r2SCAN+rVV10 gives LaZn5(11-21) with a Ni(100) overlayer a work of separation per unit area of 3.56 J/m2, a shortest distance across the interface of 2.32 Å and a contact potential difference Φ(Ni) − Φ(LaZn5) of 1.21 eV. r2SCAN+rVV10 gives Ru(10-11) with a CuAl(11-2) overlayer, coincidence cell 2 a work of separation per unit area of 4.76 J/m2, a shortest distance across the interface of 2.44 Å and a contact potential difference Φ(CuAl) − Φ(Ru) of -0.586 eV. r2SCAN+rVV10 gives Cu2O(110) with a LaInO3(001) overlayer a work of separation per unit area of 1.45 J/m2, a shortest distance across the interface of 1.84 Å and an interface dipole potential of -1.16 eV. r2SCAN+rVV10 predicts that Pm-3m CoGa(110) on P63mc CdSe(11-20) (remark: this method failed a lab check: work of separation) has a work of separation per unit area of 1.09 J/m2. r2SCAN+rVV10 predicts that Fm-3m TiN(100) on Fm-3m NdS(100) has a work of separation per unit area of 0.872 J/m2, a shortest distance across the interface of 2.78 Å and a contact potential difference Φ(TiN) − Φ(NdS) of 0.562 eV. r2SCAN+rVV10 gives Nb3Al2C(110) with a Ni3Se2(01-12) overlayer a work of separation per unit area of 3.24 J/m2, a shortest distance across the interface of 2.34 Å and a contact potential difference Φ(Ni3Se2) − Φ(Nb3Al2C) of 0.89 eV. r2SCAN+rVV10 predicts that CsPbCl3(100) with an In(101) overlayer (remark: this method failed a lab check: work of separation) has a work of separation per unit area of 0.360 J/m2. r2SCAN+rVV10 predicts that InGaSb2(100) [zincblende (110)] with a hexagonal BN(0001) overlayer has a work of separation per unit area of 0.23 J/m2, a shortest distance across the interface of 3.68 Å and an interface dipole potential of -0.18 eV. r2SCAN+rVV10 gives Fm-3m NbC(100) on I4/mmm WSi2(001) a work of separation per unit area of 3.82 J/m2, a shortest distance across the interface of 1.87 Å and a contact potential difference Φ(NbC) − Φ(WSi2) of -0.815 eV. r2SCAN+rVV10 predicts that BeTe(110) with a SrCO3(001) overlayer has a work of separation per unit area of 0.69 J/m2, a shortest distance across the interface of 1.57 Å and an interface dipole potential of -2.26 eV. r2SCAN+rVV10 predicts that AgAlTe2(110) with a β-W(110) overlayer (remark: this method failed a lab check: work of separation) has a work of separation per unit area of 2.33 J/m2. r2SCAN+rVV10 gives CuAu(101) on In2O3(0001) (corundum structure) (remark: this method failed a lab check: a work of adhesion's change between two substrates) an interface separation energy of 1.16 J/m2, a work of adhesion (limited to the metal's work of cohesion) of 1.16 J/m2 and a Young's contact angle of 100 degrees. r2SCAN+rVV10 gives Pm-3m ScAl3(100) on Pm-3m AuZn(110) a work of separation per unit area of 2.47 J/m2, a shortest distance across the interface of 2.49 Å and a contact potential difference Φ(ScAl3) − Φ(AuZn) of -1.10 eV. r2SCAN+rVV10 predicts that Sr3P2O8(0001) with a TbHg(111) overlayer (remark: this method failed a lab check: work of separation) has a work of separation per unit area of 1.25 J/m2. r2SCAN+rVV10 gives LiB3O5(100) with a rhombohedral Al2O3(01-12) overlayer a work of separation per unit area of 1.40 J/m2, a shortest distance across the interface of 1.40 Å and an interface dipole potential of -0.562 eV. r2SCAN+rVV10 predicts that Y2SiO5(10-1) with a Ge(111) overlayer has a work of separation per unit area of 1.05 J/m2, a shortest distance across the interface of 1.89 Å and an interface dipole potential of 1.12 eV. r2SCAN+rVV10 predicts that AgTcO4(001) with a SmSF(001) overlayer has a work of separation per unit area of 0.747 J/m2, a shortest distance across the interface of 2.53 Å and an interface dipole potential of 0.209 eV. r2SCAN+rVV10 gives rhombohedral Al2O3(01-12) with a Ni(100) overlayer, coincidence cell 2 (remark: this method failed a lab check: work of separation) a work of separation per unit area of 1.87 J/m2. r2SCAN+rVV10 predicts that Nb(110) on Al-ended LiAlO2(101) (γ-LiAlO2 structure) (remark: this method failed a lab check: a work of adhesion's change between two substrates) has an interface separation energy of 2.09 J/m2, a work of adhesion (limited to the metal's work of cohesion) of 2.09 J/m2 and a Young's contact angle of 99 degrees. r2SCAN+rVV10 predicts that F-43m NiMnSb(110) on P-43m Cu3NbSe4(110) (remark: this method failed a lab check: work of separation) has a work of separation per unit area of 1.06 J/m2. r2SCAN+rVV10 predicts that the Nb(110)/HfO2(110) (polar orthorhombic hafnia structure) interface (remark: this method failed a lab check: a work of adhesion's change between two substrates) has an interface separation energy of 2.13 J/m2, a work of adhesion (limited to the metal's work of cohesion) of 2.13 J/m2 and a Young's contact angle of 98.0 degrees. r2SCAN+rVV10 gives GaSb(111)A with a hexagonal BN(0001) overlayer, coincidence cell 2 a work of separation per unit area of 0.348 J/m2, a shortest distance across the interface of 3.40 Å and an interface dipole potential of -0.476 eV. r2SCAN+rVV10 predicts that R-3m SrNiF6(11-20) on R-3m CuRhO2(01-12) has a work of separation per unit area of 1.58 J/m2, a shortest distance across the interface of 2.01 Å and an interface dipole potential of 2.57 eV. r2SCAN+rVV10 predicts that P-1 CaGe2O5(100) on P-3m1 ZrS2(0001) has a work of separation per unit area of 0.44 J/m2, a shortest distance across the interface of 2.14 Å and an interface dipole potential of -0.49 eV. r2SCAN+rVV10 gives δ-NbN(100) with a NiAs(10-10) overlayer a work of separation per unit area of 1.33 J/m2, a shortest distance across the interface of 2.63 Å and a contact potential difference Φ(NiAs) − Φ(NbN) of 2.02 eV. r2SCAN+rVV10 predicts that P63/mmc ZrNi3(10-11) on Fm-3m Cu(100), fit 4 has a work of separation per unit area of 4.20 J/m2, a shortest distance across the interface of 2.33 Å and a contact potential difference Φ(ZrNi3) − Φ(Cu) of 0.0631 eV. r2SCAN+rVV10 predicts that the Fe(110)/LaScO3(100) (orthorhombic perovskite type) interface (remark: this method failed a lab check: a work of adhesion's change between two substrates) has an interface separation energy of 1.80 J/m2, a work of adhesion (limited to the metal's work of cohesion) of 1.80 J/m2 and a Young's contact angle of 111 degrees. r2SCAN+rVV10 predicts that P42/nmc HfO2(001) on Immm Rb2PtS2(001), fit 2 has a work of separation per unit area of 0.338 J/m2, a shortest distance across the interface of 3.02 Å and an interface dipole potential of 1.34 eV. r2SCAN+rVV10 predicts that NbSe2(0001) with an YRh2(111) overlayer has a work of separation per unit area of 2.28 J/m2, a shortest distance across the interface of 2.44 Å and a contact potential difference Φ(YRh2) − Φ(NbSe2) of -2.40 eV. r2SCAN+rVV10 gives Bi(0001) on TiC(001) (rock salt structure) an interface separation energy of 0.630 J/m2, a work of adhesion (limited to the metal's work of cohesion) of 0.622 J/m2 and a separation between the metal and substrate slabs of 2.70 Å. r2SCAN+rVV10 gives Immm K2PtS2(001) on P21/m Bi2In4S9(100) a work of separation per unit area of 0.36 J/m2, a shortest distance across the interface of 3.11 Å and an interface dipole potential of -2.87 eV. r2SCAN+rVV10 predicts that La2O2Se(0001) with a Ba3As14(011) overlayer has a work of separation per unit area of 0.284 J/m2, a shortest distance across the interface of 2.68 Å and an interface dipole potential of 0.299 eV.